At the r2SCAN+rVV10 level, RbTmS₂(10-14) in R-3m (top layer S, then RbTm, from the bulk band edges) (remark: 4f levels left out) shows a surface electron affinity (EA) of 2.21 eV.

According to DFT-r2SCAN, Ti₃Ir₂In₃(10-10) in P-62m (12.6 Å thin film) has a mean nearest-neighbour distance of 2.666 Å, a vertical distance between the film's topmost and bottommost nuclei of 11.59 Å and a shortest interatomic distance d_min of 2.472 Å.

According to r2SCAN+rVV10, Y₄SnPTe₂ in P2/m has a formation energy of -1.53 eV per atom.

According to DFT-r2SCAN, Ti₄MnN₂ in Cmcm has a volume scaling exponent of the magnetic moment of 4.44 and a hydrostatic bulk modulus of 177 GPa.

At the DFT-PBEsol level, Ta₆WIr₅ in Cmmm shows a cell volume per atom of 15.9 Å³ per atom.

At the DFT-HSE06 level, a N-on-S substitution in wurtzite-stannite Cu₂CdGeS₄ in Pmn2₁ (crystallographic site 2a located at 0, 0.7, 0.35) (remark: further charges may be stable) shows a (-/0) CTL above the VBM of 0.55 eV and a (-/0) CTL below the CBM of 1.13 eV.

At the DFT-r2SCAN level, Dy₂MoO₆ in C2/c shows an electron effective mass of 10.00 m₀.

At the r2SCAN+rVV10 level, C₁₄H₂₈N₄O₁₈S₂V₂ in P-1 shows an antiferromagnetic-to-paramagnetic transition temperature of 0.40 K, a MFA critical temperature Tc of 4.2 K and a Curie–Weiss temperature of -4.1 K.